Calculated properties

- orthorhombic Sn₂Y (Cmmm): DFT (r2SCAN) mean Bader basin volume (Y) 17.2 Å³, mean Bader basin volume (Sn) 31.0 Å³
- Zr3Ga (Pm-3m): DFT (r2SCAN) mean Bader basin volume (Zr) 19.1 Å³, mean Bader basin volume (Ga) 24.8 Å³
- triclinic C₁₆H₁₇ClO₄ (P-1): r2SCAN+rVV10 mean Bader basin volume (C) 9.7 Å³, mean Bader basin volume (H) 6.6 Å³, mean Bader basin volume (O) 13.9 Å³, mean Bader basin volume (Cl) 30.3 Å³
- triclinic C₁₁H₁₄OS (P-1): r2SCAN+rVV10 mean Bader basin volume (C) 9.8 Å³, mean Bader basin volume (H) 6.4 Å³, mean Bader basin volume (O) 18.6 Å³, mean Bader basin volume (S) 26.8 Å³
- C5H7Cl4N2Sb (P21/c): r2SCAN+rVV10 mean Bader basin volume (Sb) 21.5 Å³, mean Bader basin volume (C) 10.2 Å³, mean Bader basin volume (N) 15.2 Å³, mean Bader basin volume (H) 4.8 Å³, mean Bader basin volume (Cl) 31.8 Å³
- B2 TlCa: DFT (r2SCAN) mean Bader basin volume (Ca) 15.7 Å³, mean Bader basin volume (Tl) 41.7 Å³
- NaCl-type ThS: DFT (r2SCAN) mean Bader basin volume (Th) 22.9 Å³, mean Bader basin volume (S) 23.9 Å³
- orthorhombic Au₃RhSc₄ (Pmmm): DFT (r2SCAN) mean Bader basin volume (Sc) 10.8 Å³, mean Bader basin volume (Rh) 25.2 Å³, mean Bader basin volume (Au) 27.1 Å³
- NaBaAlS3 (Pnma): DFT (r2SCAN) mean Bader basin volume (Na) 10.0 Å³, mean Bader basin volume (Ba) 26.9 Å³, mean Bader basin volume (Al) 5.1 Å³, mean Bader basin volume (S) 36.1 Å³
- monoclinic Ni₃Mg₂O₈ (C2/m): r2SCAN+U mean Bader basin volume (Mg) 5.0 Å³, mean Bader basin volume (Ni) 6.5 Å³, mean Bader basin volume (O) 12.0 Å³
- monoclinic Ag₂Ba₃Si₄ (C2/m): DFT (r2SCAN) mean Bader basin volume (Ba) 28.2 Å³, mean Bader basin volume (Ag) 26.4 Å³, mean Bader basin volume (Si) 27.0 Å³
- (HCl)2(Br2) (P-1): r2SCAN+rVV10 mean Bader basin volume (H) 4.2 Å³, mean Bader basin volume (Br) 32.7 Å³, mean Bader basin volume (Cl) 31.7 Å³
- monoclinic Ru₂MgTlO₈ (C2/m): DFT (r2SCAN) mean Bader basin volume (Tl) 28.1 Å³, mean Bader basin volume (Mg) 4.7 Å³, mean Bader basin volume (Ru) 12.4 Å³, mean Bader basin volume (O) 16.8 Å³
- monoclinic WBa₃O₆ (P2₁/c): DFT (r2SCAN) mean Bader basin volume (Ba) 23.8 Å³, mean Bader basin volume (W) 8.7 Å³, mean Bader basin volume (O) 14.9 Å³
- trigonal ScHgKBr₆ (P-31c): r2SCAN+rVV10 mean Bader basin volume (K) 22.0 Å³, mean Bader basin volume (Hg) 21.1 Å³, mean Bader basin volume (Sc) 10.4 Å³, mean Bader basin volume (Br) 39.8 Å³
- ScVSi (Pnma): DFT (r2SCAN) mean Bader basin volume (Sc) 11.4 Å³, mean Bader basin volume (V) 14.4 Å³, mean Bader basin volume (Si) 25.1 Å³
- monoclinic Fe₁₁Mo₆C₅ (C2/m): DFT (r2SCAN) mean Bader basin volume (Mo) 13.5 Å³, mean Bader basin volume (Fe) 10.8 Å³, mean Bader basin volume (C) 9.3 Å³
- monoclinic Ni₂Zr₂As₃ (C2/m): DFT (r2SCAN) mean Bader basin volume (Zr) 14.0 Å³, mean Bader basin volume (Ni) 12.8 Å³, mean Bader basin volume (As) 21.1 Å³
- monoclinic Pd₂Fe₂Zr₃As₄ (Pm): DFT (r2SCAN) mean Bader basin volume (Zr) 14.0 Å³, mean Bader basin volume (Fe) 12.9 Å³, mean Bader basin volume (Pd) 18.8 Å³, mean Bader basin volume (As) 22.1 Å³
- monoclinic Ir₃SnTe₅ (P2/m): DFT (r2SCAN) mean Bader basin volume (Sn) 21.4 Å³, mean Bader basin volume (Ir) 21.4 Å³, mean Bader basin volume (Te) 25.6 Å³
- hexagonal Al₃Rh₂FeTi₃ (P-62m): DFT (r2SCAN) mean Bader basin volume (Ti) 10.4 Å³, mean Bader basin volume (Fe) 19.3 Å³, mean Bader basin volume (Rh) 25.0 Å³, mean Bader basin volume (Al) 10.1 Å³
- monoclinic Ba₂K₂O₃ (C2/m): r2SCAN+rVV10 mean Bader basin volume (K) 22.0 Å³, mean Bader basin volume (Ba) 28.7 Å³, mean Bader basin volume (O) 19.6 Å³
- cubic InAgMgLa (F-43m): DFT (r2SCAN) mean Bader basin volume (La) 23.6 Å³, mean Bader basin volume (Mg) 8.6 Å³, mean Bader basin volume (Ag) 30.8 Å³, mean Bader basin volume (In) 36.9 Å³
- tetragonal In₄Ag₄Ba (P4₂/nmc): DFT (r2SCAN) mean Bader basin volume (Ba) 29.6 Å³, mean Bader basin volume (Ag) 23.9 Å³, mean Bader basin volume (In) 23.9 Å³
- monoclinic C₃H₇ClN₆ (C2/m): r2SCAN+rVV10 mean Bader basin volume (C) 4.3 Å³, mean Bader basin volume (H) 2.9 Å³, mean Bader basin volume (N) 14.8 Å³, mean Bader basin volume (Cl) 35.4 Å³
- rhombohedral Cr₃LiCl₈ (R-3m): r2SCAN+U+rVV10 mean Bader basin volume (Li) 3.5 Å³, mean Bader basin volume (Cr) 10.3 Å³, mean Bader basin volume (Cl) 27.5 Å³
- tetragonal InAuYCa (P4mm): DFT (r2SCAN) mean Bader basin volume (Ca) 14.9 Å³, mean Bader basin volume (Y) 16.7 Å³, mean Bader basin volume (Au) 33.1 Å³, mean Bader basin volume (In) 37.1 Å³
- AcNbVO6 (C2): r2SCAN+U mean Bader basin volume (Ac) 22.5 Å³, mean Bader basin volume (Nb) 8.9 Å³, mean Bader basin volume (V) 6.8 Å³, mean Bader basin volume (O) 14.6 Å³
- tetragonal CuCrCaAs₂ (I-4m2): DFT (r2SCAN) mean Bader basin volume (Ca) 14.7 Å³, mean Bader basin volume (Cr) 12.6 Å³, mean Bader basin volume (Cu) 14.2 Å³, mean Bader basin volume (As) 27.1 Å³
- monoclinic ZnRhCa₂ (P2₁/m): DFT (r2SCAN) mean Bader basin volume (Ca) 15.7 Å³, mean Bader basin volume (Rh) 36.3 Å³, mean Bader basin volume (Zn) 28.1 Å³
- monoclinic C₆H₆N₆O₃ (P2₁/m): r2SCAN+rVV10 mean Bader basin volume (C) 8.3 Å³, mean Bader basin volume (H) 6.3 Å³, mean Bader basin volume (O) 13.0 Å³, mean Bader basin volume (N) 12.9 Å³
- tetragonal AlGaMn₆ (P4/mmm): DFT (r2SCAN) mean Bader basin volume (Mn) 14.1 Å³, mean Bader basin volume (Ga) 16.6 Å³, mean Bader basin volume (Al) 12.0 Å³